## TiMo6Ga (#38)
r²SCAN+SOC results
unit cell volume (16 atoms): 249.2 Å³

## Ba2Sr2P2O (#139)
AM05 results
unit cell volume (14 atoms): 390.5 Å³

## FeSc2GaO6 (#73)
r²SCAN+U results
unit cell volume: 884.8 Å³
number of formula units Z: 8

## Hf2WTiSi4 (#25)
PBEsol results
unit cell volume (Z = 1): 127.9 Å³
volume per atom: 15.99 Å³

## V4NiZn (P4/mmm)
r²SCAN+rVV10 results
unit cell volume: 75.91 Å³
number of atoms in the cell: 6

## orthorhombic perovskite BiInO3 (#33)
r²SCAN+rVV10 results
unit cell volume: 278.6 Å³
number of formula units Z: 4

## C14H12O8S (P-1)
r²SCAN+rVV10 results
unit cell volume: 635.6 Å³
number of atoms in the cell: 70

## Cr2MoO9 (Cmmm)
SevenNet-l3i5 (machine-learned potential) results
unit cell volume (24 atoms): 339.4 Å³

## AlSiGeNbO8 (I-4m2)
SevenNet-l3i5 (machine-learned potential) results
unit cell volume (Z = 2): 252.0 Å³

## Ba2Cu4Zn5 (C2/m)
SevenNet-l3i5 (machine-learned potential) results
unit cell volume: 465.7 Å³
number of atoms in the cell: 22
volume per atom: 21.17 Å³

## Rb2Zn2AsSb (#187)
LDA results
unit cell volume: 173.2 Å³
number of atoms in the cell: 6
volume per atom: 28.86 Å³

## TaCo3 (R-3m)
EAM (force field) results
unit cell volume (hexagonal axes): 441.3 Å³
number of formula units Z: 9
volume per atom: 12.26 Å³